[r2SCAN] K2ZnO2 in Ibam: density of states effective mass for electrons = 0.39 m_0, effective density of states in the conduction band at 300 K = 6.1e+18 per cm³, CB1–CB2 separation = 3.25 eV, effective mass (holes) = 5.3 m_0, density of states effective mass of holes = 7.7 m_0, valence-band effective DOS at 300 K = 5.3e+20 per cm³
[r2SCAN] CeOS in P4/nmm: electron band mass = 7.50 m_0
[r2SCAN] SrPtAg in P21/c: plasma energy = 2.79 eV, vF,rms = 5.25 ×10⁵ m/s, ρ0 × λ = 36.5 ×10⁻¹⁶ Ω m², lowest plasma frequency ωp = 2.40 eV, largest principal plasma frequency = 3.19 eV, ρ × λ (best axis) = 27.1 ×10⁻¹⁶ Ω m²
[SG4] Sr4PSbICl in P1: electron band mass = 0.52 m_0
[r2SCAN+U shifted to the HSE06 gap] RbMnCl3 in Pm-3m: long-wavelength limit of the optical refractive index n∞ = 1.74, clamped-ion dielectric permittivity ε(∞) = 3.04, refractive index at a wavelength of 589 nm = 1.77, Abbe number Vd = 37, direct absorption onset at α = 1 μm⁻¹ = 5.59 eV, theoretical absorption onset energy minus bandgap = 0.23 eV; vs expt.: RbMnCl3 (hexagonal, P63/mmc): refractive index 1.6879 (at 629 nm, in the basal plane)
[r2SCAN] TiNi2Al3 in P4/mmm: bulk modulus = 150 GPa
[LDA] RuNi2Al3 in P4/mmm: density of electronic states g(E) within roughly 0.2 eV on either side of the Fermi level = 0.382 states/eV per atom
[r2SCAN] Y2Pd2In3 in C2/m: reflectance at 450 nm = 47 %, reflectance at 550 nm = 53 %, reflectance at 633 nm = 53 %, reflectance at 650 nm = 54 %
[r2SCAN] KCoCrSe3 in P21/m: B/G = 1.57, longitudinal wave velocity = 3.52 km/s, vt = 2.07 km/s, average speed of sound = 2.29 km/s, Debye temperature = 236 K, minimum lattice thermal conductivity = 0.51 W m-1 K-1
[r2SCAN+U] Ni5(SeO3)4Br2 in P-1: highest phonon frequency ω_max = 841 cm^-1, ⟨ωph⟩ = 338 cm^-1, equivalent Debye temperature for the first phonon frequency moment = 648 K, max. phononic bandgap width = 126 cm^-1, E_ZPE = 62.8 meV per atom, specific heat at constant volume at 298 K = 0.465 J/g·K
[r2SCAN+rVV10] Ba2SrSb2 in P21/c: ΔEf = -1.24 eV/atom
[HSE06] Ba2CaAl2As4 in C2/m, O on As's site, site 4i at 0.47 0 0.25: (+/0) CTL above the VBM = 0.82 eV, (+/0) CTL below the CBM = 0.01 eV
[r2SCAN] Hf2TiPt4Sb4 in I-42m (remark: signs depend on the cell's orientation): electronic contribution to the electro-optic coefficient r41 = 2.21 pm/V, electronic contribution to the electro-optic coefficient r63 = 2.10 pm/V
[r2SCAN+rVV10 with HSE06 band edges] I-42m Cu2WS4(001) grown on P42/nmc HfO2(100): VBO (Cu2WS4 − HfO2) = 0.58 eV, CBO (Cu2WS4 − HfO2) = -3.42 eV
[r2SCAN] AgCdAlTe3 in Cm: net spin moment = 0.00 μ_B/atom
[r2SCAN + spin-orbit coupling] SrHBr3 in Pna21: r2SCAN band gap with spin-orbit coupling = 4.98 eV
[r2SCAN+rVV10] Cd9Br16 in R-3: V/N = 27.6 Å3/atom
[HSE06] α-quartz SiO2 in P3221, Mg on Si's site next to Mg on Si's site (remark: Mg_Si–Mg_Si(-3) may not be converged; Mg_Si–Mg_Si can rearrange into a lower defect): E_bind for Mg_Si²⁻ + Mg_Si⁻ → (Mg_Si–Mg_Si)³⁻ (energy released on pairing) = -0.58 eV
[HSE06 + spin-orbit coupling] AlxGa1−xAs (x = 0.8125)/InxGa1−xP (x = 0.3125) heterojunction grown on Al0.1875Ga0.8125As(001): CBO (In0.3125Ga0.6875P − Al0.8125Ga0.1875As) = 0.036 eV, VBO (Al0.8125Ga0.1875As − In0.3125Ga0.6875P) = -0.054 eV, theoretical bandgap of Al0.8125Ga0.1875As = 1.972 eV, theoretical bandgap of In0.3125Ga0.6875P = 1.953 eV
[r2SCAN] In3Ga11 in Immm: interband contribution to ε2 at 0.5 eV = 255, interband contribution to ε2 at 0.75 eV = 143, interband contribution to ε2 at 1 eV = 103, interband contribution to ε2 at 1.25 eV = 80, interband contribution to ε2 at 1.5 eV = 54, interband contribution to ε2 at 2 eV = 25
[r2SCAN+rVV10] KLiSrCl4 in P21/m: Li quadrupolar coupling magnitude = 0.045 MHz, highest nuclear quadrupole resonance frequency of lithium = 0.023 MHz, electric field gradient (EFG) Vzz at strontium nuclei = 4.72 ×10²¹ V/m², Sr-site field-gradient asymmetry parameter = 0.60, Sr quadrupolar coupling magnitude = 34.8 MHz, highest nuclear quadrupole resonance frequency of strontium = 5.63 MHz
[r2SCAN shifted to the HSE06 gap] CsMgZn3P3 in Pmm2: theoretical absorption onset energy minus bandgap = 1.02 eV, direct absorption onset at α = 10 μm⁻¹ = 3.16 eV, α_dir(589 nm) = 0.59 per μm, η_max of an ideal 0.5 μm thick solar cell (direct transitions only) = 14.5 %
[r2SCAN] Sn2OF5 in C2/m: electron band mass = 0.51 m_0
[PBE+D3] trirutile CoTa2O6 (remark: D3 may have made this false): ΔEf = -2.38 eV/atom
[HSEsol] CaNi3B in P4mm: softest optical mode frequency at q = 0 (negative if unstable) = 167.5 cm^-1
[r2SCAN] Ca2Pt4GeAs3 in P-4m2: theoretical band gap with SOC = 0.00 eV
[HSE06+D3] Rb2CO3 in P21/c: ΔEf = -1.90 eV/atom; vs expt.: formation enthalpy -269.6 kcal/mol (298 K)
[HSE06 + spin-orbit coupling] RhIn3 in P42/mnm: intrinsic Seebeck coefficient at 300 K = -2 μV/K, intrinsic Seebeck coefficient at 600 K = -4 μV/K, intrinsic Seebeck coefficient at 900 K = -10 μV/K
[HSEsol] TaNbCo6Al4 in I4/mmm: V/N = 11.7 Å3/atom
[r2SCAN + spin-orbit coupling] Na5GeAs3 in P21/c: SOC-induced valence-band spin splitting = 0.00 meV, spin-splitting parameter α of the valence band = 0.00 eV Å, spin-orbit-induced spin splitting in the conduction band = 0.00 meV, SOC-induced spin-splitting parameter α (conduction band) = 0.00 eV Å